Calculated properties

1. Mn2Ir5AlB2 (manganese iridium aluminum boride) in P4/mbm, no. 127: r²SCAN theoretical electronic band gap Eg with SOC included 0.00 eV
2. NiAuPb2 in P-3m1: HSE06 compression modulus 75 GPa